Simulation summary

With r2SCAN+rVV10, we obtain for C12H16N2O4S [C2, No. 5] an energy above the convex hull of 148 meV/atom, an atomisation energy per atom of 4.74 eV per atom and a ρ of 1.48 g/cm³. Calculations on TaCuS3 [Pnma, No. 62] with DFT (r2SCAN) yield an energy above the convex hull of 0.0 meV/atom, an atomisation energy per atom of 5.06 eV per atom, a ρ of 5.68 g/cm³ and a formation enthalpy with spin-orbit coupling of -0.916 eV per atom. With r2SCAN+rVV10, we obtain for Cs2NaTl3I6 [C2/m] an energy above the convex hull of 53 meV/atom, an atomisation energy per atom of 2.69 eV per atom, a ρ of 5.11 g/cm³ and a formation enthalpy with spin-orbit coupling of -1.106 eV per atom. Calculations on CsBe2UCl8 [R-3] with r2SCAN+U yield an energy above the convex hull of 44 meV/atom and a ρ of 3.38 g/cm³. With r2SCAN+rVV10, we obtain for In3ZrCl7 [Cm] an energy above the convex hull of 43 meV/atom, an atomisation energy per atom of 3.63 eV per atom and a ρ of 3.37 g/cm³. Calculations on Sr3TeO4I2 [Amm2, No. 38] with DFT (r2SCAN) yield an energy above the convex hull of 0.0 meV/atom, an atomisation energy per atom of 4.48 eV per atom, a ρ of 5.04 g/cm³ and a formation enthalpy with spin-orbit coupling of -2.319 eV per atom. Calculations on PuCdRbSe3 [Cmcm, No. 63] with r2SCAN+rVV10 yield an energy above the convex hull of 3 meV/atom, an atomisation energy per atom of 3.78 eV per atom, a ρ of 6.18 g/cm³ and a formation enthalpy with spin-orbit coupling of -1.435 eV per atom. Calculations on NaAgPbCl4 [Imma] with r2SCAN+rVV10 yield an energy above the convex hull of 62 meV/atom, an atomisation energy per atom of 3.18 eV per atom, a ρ of 4.21 g/cm³ and a formation enthalpy with spin-orbit coupling of -1.326 eV per atom. Calculations on Ac2ClF5 [Immm, No. 71] with DFT (r2SCAN) yield an energy above the convex hull of 51 meV/atom, an atomisation energy per atom of 5.84 eV per atom, a ρ of 6.28 g/cm³ and a formation enthalpy with spin-orbit coupling of -4.241 eV per atom. With DFT (r2SCAN), we obtain for BiCo2GaS6 [P21/m] an energy above the convex hull of 63 meV/atom, an atomisation energy per atom of 3.74 eV per atom, a ρ of 5.24 g/cm³ and a formation enthalpy with spin-orbit coupling of -0.479 eV per atom. Calculations on PuBeF5 [C2/c, No. 15] with DFT (r2SCAN) yield an energy above the convex hull of 117 meV/atom, an atomisation energy per atom of 5.41 eV per atom, a ρ of 4.91 g/cm³ and a formation enthalpy with spin-orbit coupling of -3.761 eV per atom. Calculations on Cu2NaO2 [Pnma, No. 62] with DFT (r2SCAN) yield an energy above the convex hull of 0.0 meV/atom, an atomisation energy per atom of 3.91 eV per atom and a ρ of 5.11 g/cm³.